With r²SCAN, we obtain for HfTaNiP [P21/m] a N(E_F) with SOC of 0.60 per eV per atom and an E_coh (SOC) of 6.25 eV per atom.
Calculations on Sr3Pd7Sb2 [P2/m] with r²SCAN yield a N(E_F) with SOC of 0.36 per eV per atom.